First-principles data

CdMn3Br8 in R-3m by r²SCAN+U+rVV10 => average on-site harmonic force constant for cadmium 81 N/m, average on-site harmonic force constant for manganese 74 N/m, average on-site harmonic force constant for bromine 65 N/m
monoclinic RuLa2KO6 in P2_1/c by r2SCAN meta-GGA => Vzz(K) -3.38 ×10²¹ V/m², asymmetry parameter η of the K EFG tensor 0.20, modulus of the potassium nuclear quadrupole coupling e²Qq/h 4.93 MHz, highest zero-field quadrupole resonance frequency of the K nuclei 2.48 MHz, Vzz(La) -16.7 ×10²¹ V/m², asymmetry parameter η of the La EFG tensor 0.83
Fe2RuZnC in P4/mmm by r2SCAN meta-GGA => shortest Fe–C bond length 1.91 angstrom, shortest Ru–C bond length 2.00 angstrom, shortest Ru–Zn bond length 2.70 angstrom
monoclinic C14H14Cu2I2N4 in C2/c by r²SCAN+rVV10 shifted to the HSE06 gap => long-wavelength index of refraction 1.98, ε∞ 3.92, n(589 nm) 2.45, optical anisotropy Δn in the long-wavelength limit 0.370, birefringence at 589 nm 0.849, lowest photon energy with direct absorption coefficient α_dir ≥ 1 μm⁻¹ 2.11 eV
C11H7N5 in Cc by r²SCAN+rVV10 => average electron effective mass 8.40 m_0
Mg3Ni3PtO8 in R-3m by r²SCAN+U => Ni 3d electron count per atom (filled states) 8.2, normalized first moment of the occupied Ni 3d projected density of states about the VBM -2.96 eV, Pt 5d electron count per atom (filled states) 7.7, normalized first moment of the occupied Pt 5d projected density of states about the VBM -3.55 eV, O 2p electron count per atom (filled states) 5.2, normalized first moment of the occupied O 2p projected density of states about the VBM -3.29 eV
Ca3Ir in Cmcm by r²SCAN+rVV10 => R(450 nm) 46 %, R(550 nm) 51 %, R(633 nm) 52 %, R(650 nm) 52 %
monoclinic CuCaGe3 in C2/m by r2SCAN meta-GGA => Vzz(Ca) -0.55 ×10²¹ V/m², asymmetry parameter η of the Ca EFG tensor 0.38, modulus of the calcium nuclear quadrupole coupling e²Qq/h 0.539 MHz, highest zero-field quadrupole resonance frequency of the Ca nuclei 0.114 MHz, Vzz(Cu) -2.62 ×10²¹ V/m², asymmetry parameter η of the Cu EFG tensor 0.20
tetragonal In2Ru in P4/mmm by r2SCAN meta-GGA => electronic density of states at the Fermi level N(EF) 0.42 per eV per atom
orthorhombic ZrInCuSe3 in Cmcm by r2SCAN meta-GGA => modulus of the indium nuclear quadrupole coupling e²Qq/h 23.8 MHz, highest zero-field quadrupole resonance frequency of the In nuclei 3.67 MHz, Vzz(Zr) 2.37 ×10²¹ V/m², asymmetry parameter η of the Zr EFG tensor 0.99, modulus of the zirconium nuclear quadrupole coupling e²Qq/h 10.1 MHz, highest zero-field quadrupole resonance frequency of the Zr nuclei 2.68 MHz
AuCl2 in P-1 by r²SCAN+rVV10 => band gap pressure coefficient -80.6 meV/GPa, calculated bandgap volume deformation potential αV 1.44 eV, calculated change in the smallest direct energy gap per unit volumetric strain 0.40 eV, modulus of hydrostatic compression 17.9 GPa
monoclinic SrGa2O4 (strontium gallate) in P2_1/c, (1 0 0) slab, top layer a half-occupied layer of O, then a half-occupied layer of Sr, a half-occupied layer of O and O, from the bulk band edges by HSE06 hybrid DFT => conduction band minimum below the vacuum level 1.82 eV
monoclinic V3Ga2O8 in C2/c by r²SCAN+U => bulk elastic modulus 169 GPa
monoclinic LuLi3I6 in C2 by r²SCAN+rVV10 => hole effective mass at 9° from the a* axis 1.3 m_0, effective mass of holes in the b direction 1.4 m_0, mh* (9° from c) 1.6 m_0
orthorhombic CdCu2GeTe2S2 in Fmm2 by r2SCAN meta-GGA => Vzz(S) 11.8 ×10²¹ V/m², asymmetry parameter η of the S EFG tensor 0.20, modulus of the sulfur nuclear quadrupole coupling e²Qq/h 19.8 MHz, highest zero-field quadrupole resonance frequency of the S nuclei 9.95 MHz
triclinic Ca2Se3O8 in P-1, point defect N_O, 2i site at (0.25, 0.07, 0.96), under the growth conditions most favorable for the defect by r²SCAN with HSE06 band edges => defect formation energy with EF halfway between the VBM and CBM 3.66 eV
trigonal Ru3CaSr5H18 in P3m1 by r2SCAN meta-GGA => bulk elastic modulus 54 GPa
tetragonal PtLaPO in P4/nmm by r2SCAN meta-GGA => mass density 8.749 g cm⁻³, mean nearest-neighbour (NN) spacing 2.401 angstrom, lattice parameter a 4.216 angstrom, c 8.135 angstrom, mean distance d_avg of the 4 nearest atoms from the P site 2.400 angstrom
tetragonal AgCuB2S4 in I-4 by DD-RSH-CAM => calculated bandgap 3.35 eV
omega-zirconium, temperature: 600 K by r2SCAN meta-GGA => median vg of heat-carrying phonons along the direction of lowest κ 1.8 km/s, median relaxation time of heat-carrying phonons along the lowest-κ direction 4.5 ps
monoclinic Ag2La2CaSrS6 in Pm by HSE06 hybrid DFT => calculated bandgap 2.20 eV
monoclinic hafnium oxide, Y_Hf-Sc_Hf by HSE06 hybrid DFT (remark: the host may rearrange around Sc_Hf–Y_Hf(+2); shallow levels aren't counted) => highest stable charge state q_max 2 e
orthorhombic Hg3BeTe2S2 in Cmm2 by optB88-vdW => near-Fermi-level density of states (DOS, window half-width ≈ 0.4 eV) 0.102 states/eV per atom
TaNbI6Br2 in C2, +1.5% uniaxial strain along [010] by r²SCAN+D3(BJ) (remark: doubtful) => directional harmonic mean hole mass ⟨1/mh*⟩⁻¹ 0.862 m_0
monoclinic ScY5N6 in C2/m, point defect Vac_N, 8j site at (0.24, 0.34, 0.75) by r²SCAN with HSE06 band edges (remark: further charges may be stable; Its formation energy is below zero at every Fermi level, so either the crystal takes up this defect in bulk, or a competing phase that would limit it isn't listed) => unpaired electron count at charge +3 0.00, unpaired electron count at charge +2 1
orthorhombic Ni5HfP4 in Immm by r2SCAN meta-GGA => average imaginary part of the interband relative permittivity (800–2500 nm) 28
triclinic VCu2Ba2F12 in P-1 by r²SCAN+U => modulus of the copper nuclear quadrupole coupling e²Qq/h 108 MHz, highest zero-field quadrupole resonance frequency of the Cu nuclei 61.0 MHz, Vzz(V) 6.88 ×10²¹ V/m², asymmetry parameter η of the V EFG tensor 0.41, modulus of the vanadium nuclear quadrupole coupling e²Qq/h 8.65 MHz, highest zero-field quadrupole resonance frequency of the V nuclei 1.82 MHz
orthorhombic Zr4N3 in Cmmm by OFR2 => calculated bandgap 0.00 eV
hexagonal Fe2CuAgO4 in P-6m2 by r²SCAN+rVV10 => largest atomic spin magnetic moment 4.053 μB
trigonal Cd4SeTe3 in P3m1 by r2SCAN meta-GGA => ΔHf -0.60 eV atom⁻¹
tetragonal BeCdSe2 in I-42d by r2SCAN meta-GGA => ΔHf -0.82 eV atom⁻¹
3R-copper aluminum oxide by r²SCAN+rVV10 => DOS effective mass of electrons mde 0.88 m_0, DOS effective mass md* for holes 17.41 m_0, closest approach in energy of the next band to the lowest conduction band in the vicinity of the CBM 4.41 eV, electron effective mass in the lightest direction 0.40 m_0, electron effective mass in the heaviest direction 1.37 m_0, abs(Ec↑ − Ec↓) 0.00 eV